[DFT-PBE] Ga3InN4 (Pm, #6): unit cell volume (8 atoms) = 102.2 Å³
[DFT-PBEsol] Al (aluminum): cell volume = 64.90 Å³, number of atoms in the cell = 4
[DFT-r2SCAN] PtPd2Mg2Na (P4/mmm, #123): volume of the conventional unit cell = 197.5 Å³, number of formula units Z = 2
[DFT-r2SCAN] LaPb2F7 (I4, #79): unit cell volume (Z = 10) = 1565 Å³
[DFT-r2SCAN] GaMn2Y2 (Cmmm, #65): unit cell volume = 195.7 Å³, number of atoms in the cell = 10, volume per atom = 19.57 Å³
[DFT-HSE06] In3Ga2P3Sb2 (Cm): cell volume = 533.9 Å³, number of formula units Z = 2
[DFT-r2SCAN] AlSc5N6 (C2/m, #12): unit cell volume = 261.7 Å³, number of atoms in the cell = 24, volume per atom = 10.91 Å³
[PET-OMAD-S+D3(BJ) (machine-learned potential)] P2O3 (Fd-3m): conventional cell volume = 1258 Å³, number of atoms in the cell = 80
[r²SCAN+D3] Ni2VGa (Fm-3m): conventional cell volume = 186.2 Å³, number of atoms in the cell = 16
[DFT-PBEsol] MgAu2Ce (Fm-3m, #225): unit cell volume (Z = 4) = 339.4 Å³
[DFT-r2SCAN] AgAu3Sc4O8 (P2/m): volume of the conventional unit cell = 220.6 Å³, number of atoms in the cell = 16, volume per atom = 13.79 Å³
[PET-OMAD-S (machine-learned potential)] Sn3ZrS6Te2 (Cm, #8): cell volume V (24 atoms) = 612.8 Å³
[DFT-PBEsol] Cu4FeHf (F-43m, #216): conventional cell volume = 308.5 Å³, number of atoms in the cell = 24, volume per atom = 12.86 Å³
[SevenNet-l3i5 (machine-learned potential)] CuDyTl2Cl6 (Fm-3m, #225): unit cell volume (Z = 4) = 1098 Å³
[DFT-PBEsol] Ni3GeSe4 (Pmm2, #25): cell volume V = 155.3 Å³, number of formula units Z = 1
[DFT-HSE06] AlGa3N4 (Cmc2_1, #36): volume of the conventional unit cell = 355.8 Å³, number of formula units Z = 4, volume per atom = 11.12 Å³
[DFT-HSE06] W5TiN6 (P-6m2): cell volume V (12 atoms) = 119.3 Å³
[PET-MAD-S 1.6 (machine-learned potential)] HfSn (R-3m): unit cell volume (hexagonal axes, 6 atoms) = 132.3 Å³
[PBE0] LuNiSi3 (Cmmm): volume of the conventional unit cell = 312.2 Å³, number of atoms in the cell = 20, volume per atom = 15.61 Å³
[r²SCAN+rVV10] PtNiO4 (P-3m1, #164): unit cell volume = 191.2 Å³, number of formula units Z = 3
[r²SCAN+rVV10] Pb3B2O6 (P-1, #2): cell volume = 315.5 Å³, number of formula units Z = 2, volume per atom = 14.34 Å³
[r²SCAN+rVV10] MoO3 (molybdenum trioxide) (Cmcm, #63): unit cell volume = 226.1 Å³, number of formula units Z = 4
[DFT (LDA)] CaHgZnTe3 (P3m1): volume of the conventional unit cell (Z = 1) = 200.3 Å³
[DFT-r2SCAN] Sc3MgS4 (I4/mmm, #139): cell volume V (16 atoms) = 282.9 Å³